Computed values

At the DFT-LDA level, tetragonal NiTa5 [No. 123] shows a N(E) within ~0.2 eV of EF of 1.190 states/eV per atom.

According to HSE03, tetragonal AgMgSn2Sr [No. 119] (+3% uniaxial deformation along [001]) has a lowest zone-center optical phonon frequency (negative if imaginary) of 47.27 1/cm.

According to r2SCAN shifted to the HSE06 gap+SOC, tetragonal N2TeTh2 [No. 139] has a static refractive index n(0) of 2.87, an ε∞ of 8.23, a real part of the complex refractive index at 589 nm of 3.18, a birefringence in the long-wavelength limit of 0.176, a birefringence at 589 nm of 0.325 and an absorption threshold for vertical transitions at α = 1 μm⁻¹ of 2.29 eV.

At the r2SCAN meta-GGA level, tetragonal IrTi2Zn [No. 123] shows a volume per atom of 15 Å³/atom.